DFT results

Ba<sub>2</sub>AlCr<sub>2</sub>F<sub>11</sub> (barium aluminum chromium fluoride) (P3<sub>2</sub>, No. 145) was studied in r2SCAN+U, where its Ba 5p electron count per atom (filled states) equals 6.0, its centroid of the occupied Ba 5p PDOS (E<sub>VBM</sub> = 0) equals -12.50 eV, its Al 3p electron count per atom (filled states) equals 0.5, its centroid of the occupied Al 3p PDOS (E<sub>VBM</sub> = 0) equals -6.90 eV, its Cr 3d electron count per atom (filled states) equals 4.3 and its centroid of the occupied Cr 3d PDOS (E<sub>VBM</sub> = 0) equals -1.40 eV.
Within r²SCAN, YN (P63/mmc) is found to have an energy offset between the first and second valence bands of 1.20 eV.
Within r2SCAN+rVV10 with HSE06 band edges, a cubic LiBr(100)/loellingite FeAs<sub>2</sub>(101) heterostructure is found to have a VBO (LiBr − FeAs<sub>2</sub>) of -2.43 eV and a CBO (LiBr − FeAs<sub>2</sub>) of 2.38 eV.
Bi2ZnB2O7 (Pba2) was studied in r2SCAN shifted to the HSE06 gap, where its optical absorption edge at 1 μm⁻¹ (direct transitions only) equals 4.49 eV, its theoretical absorption onset relative to the band gap equals 0.77 eV, its optical absorption edge at 10 μm⁻¹ (direct transitions only) equals 5.05 eV, its α<sub>direct</sub> at λ = 589 nm equals 0.00 per μm and its photovoltaic efficiency limit of a 0.5 μm film from direct optical transitions equals 0.0 %.